Computed values

Compound & Space group & Method & Result \\
\hline
InAl5PAs5 & Cm & DFT (PBEsol) & volume of the conventional unit cell 558.2 Å³; number of atoms in the cell 24 \\
MgTi$_{2}$Ir$_{5}$B$_{2}$ & P4/mbm, no. 127 & r2SCAN meta-GGA & conventional cell volume 259.0 Å³; number of formula units Z 2 \\
TaMo3N4 & P2/m & DFT-LDA & cell volume V (8 atoms) 78.79 Å³ \\
Heusler TiCo2Mn & Fm-3m & PET-OMat-S (machine-learned potential) & cell volume V 199.9 Å³; number of formula units Z 4; volume per atom 12.50 Å³ \\
magnesium monosulfide & P4$_{2}$/mnm, no. 136 & PET-OMat-S (machine-learned potential) & cell volume 192.5 Å³; number of formula units Z 4 \\
LaIrAs$_{2}$ & R$\bar{3}$m, no. 166 & r2SCAN meta-GGA & unit cell volume (hexagonal axes) 247.4 Å³; number of atoms in the cell 12 \\
Al$_{3}$PN$_{2}$ & Cmc2$_{1}$, no. 36 & DFT (PBEsol) & unit cell volume (Z = 4) 312.0 Å³ \\
TaMo$_{2}$N & C2/m, no. 12 & MACE-MPA-0 (machine-learned potential) & unit-cell volume 108.5 Å³; number of atoms in the cell 8 \\
CaDy$_{16}$HfSe$_{7}$S$_{20}$ & Cm, no. 8 & r2SCAN meta-GGA & unit cell volume (Z = 2) 2439 Å³ \\
Al$_{3}$Se$_{2}$S$_{2}$ & C2/m, no. 12 & PET-OMat-S (machine-learned potential) & conventional cell volume 270.5 Å³; number of atoms in the cell 14; volume per atom 19.32 Å³ \\
In$_{2}$Sn & Fm$\bar{3}$m, no. 225 & r2SCAN meta-GGA & unit-cell volume (12 atoms) 369.5 Å³; volume per atom 30.79 Å³ \\
NaHfPd$_{6}$ & P4/mmm, no. 123 & r2SCAN meta-GGA & unit-cell volume (8 atoms) 126.7 Å³ \\
A15 V$_{3}$Ir & - & r2SCAN-L & unit-cell volume 108.7 Å³; number of atoms in the cell 8 \\
Hf4Co2NiPt & Pmm2 & PET-OMat-S (machine-learned potential) & unit cell volume (16 atoms) 268.2 Å³; volume per atom 16.76 Å³ \\
La$_{2}$InGa & Fm$\bar{3}$m, no. 225 & r2SCAN+D3(BJ)-ATM & cell volume V 457.8 Å³; number of atoms in the cell 16 \\
LaZrNi$_{2}$Ge$_{2}$ & P$\bar{3}$m1, no. 164 & DFT (PBEsol) & unit cell volume (6 atoms) 107.3 Å³ \\
Ta$_{2}$W$_{2}$CN$_{3}$ & P3m1, no. 156 & MACE-MPA-0 (machine-learned potential) & cell volume V (Z = 1) 83.15 Å³ \\
InAl$_{2}$NP$_{2}$ & P3m1, no. 156 & DFT (PBE) & cell volume 113.8 Å³; number of atoms in the cell 6 \\
LaScPd$_{2}$Ga$_{2}$ & P$\bar{3}$m1, no. 164 & PET-OMAD-S (machine-learned potential) & unit-cell volume 117.0 Å³; number of formula units Z 1; volume per atom 19.51 Å³ \\
Y$_{3}$Bi$_{5}$O$_{4}$ & C2, no. 5 & HSE06 hybrid DFT & unit cell volume (Z = 2) 590.9 Å³ \\
PbCdSe2 & I-42d & DFT-LDA & volume of the unit cell (Z = 4) 509.0 Å³ \\
SrPbTeO$_{6}$ & P312, no. 149 & r2SCAN meta-GGA & unit cell volume (Z = 1) 137.3 Å³; volume per atom 15.26 Å³ \\
PbNi$_{7}$Ta$_{16}$O$_{48}$ & P$\bar{1}$, no. 2 & r2SCAN+U & cell volume V 835.9 Å³; number of atoms in the cell 72 \\
diyttrium triselenide & R$\bar{3}$m, no. 166 & PBE+D3(BJ) & volume of the unit cell (hexagonal axes) 412.4 Å³; number of atoms in the cell 15 \\